In0.125Ga0.875As0.8125P0.1875–In0.3125Ga0.6875As0.9375P0.0625 heterointerface, coherently strained to (001)-oriented GaAs by HSE06 + SOC → electron barrier from the first layer into the second -0.216 eV, hole barrier from the first layer into the second -0.140 eV, theoretical first layer's gap 1.30 eV, theoretical second layer's gap 0.946 eV
MgS0.25Se0.75–GaAs0.1875Sb0.8125 heterointerface, coherently strained to (110)-oriented InP by HSE06 + SOC (remark: this method failed a lab check: barrier for electrons) → electron barrier from the first layer into the second -0.204 eV
SrHfO3–KNbO3 heterointerface, coherently strained to (001)-oriented SrHfO3 by a dielectric-dependent hybrid + SOC (remark: this method failed a lab check: barrier for electrons) → electron barrier from the first layer into the second -2.99 eV
Si0.90625Ge0.09375–Si0.75Ge0.25 heterointerface, coherently strained to (001)-oriented Si by HSE06 + SOC → electron barrier from the first layer into the second 0.053 eV, hole barrier from the first layer into the second -0.164 eV, theoretical first layer's gap 1.046 eV, theoretical second layer's gap 0.935 eV